First-principles data

When B12BrFr3H12 (R-3m) is calculated with r2SCAN, the cell volume V (hexagonal axes, Z = 3) is 1185 Å³.

When Ge2Nb2TaV (Immm) is calculated with HSEsol+SOC, the volume of the unit cell is 189.0 Å³ and the number of formula units Z is 2.

We ran r2SCAN+U+rVV10 on GeO3Ti (R-3) and found that its volume of the unit cell (hexagonal axes) is 414.9 Å³ and its number of formula units Z is 6.

We ran PET-OMAD-S (machine-learned potential) on NiGaZn2 (P4/mmm) and found that its unit cell volume is 54.42 Å³ and its number of atoms in the cell is 4.

We ran r2SCAN+rVV10 on H2Hf2N (P-3m1) and found that its volume of the conventional unit cell (5 atoms) is 48.35 Å³ and its volume per atom is 9.670 Å³.

We ran HSE06 on Ti10ON (P-1) and found that its conventional cell volume is 177.1 Å³ and its number of formula units Z is 1.

We ran r2SCAN+rVV10 on In13N8 (R3m) and found that its unit cell volume (hexagonal axes) is 1150 Å³ and its number of formula units Z is 3.

When Ag4AlZn7 (Cm) is calculated with r2SCAN, the conventional cell volume (Z = 2) is 374.4 Å³.